Calculated properties

We ran DFT-r2SCAN on tetragonal Cu₂Ag₇ in I4/mmm, #139 and found that its absorption cross section per unit volume of a small sphere in water from 400 to 700 nm is 44 μm²/μm³ and its absorption cross section per unit volume of a small sphere in water from 700 to 1350 nm is 0.58 μm²/μm³.
We ran DFT-r2SCAN on monoclinic La₃Cu₂Ag₄ in C2/m, #12 and found that its Re εr at 633 nm wavelength is -9.3 and its ε″(633 nm) is 7.3.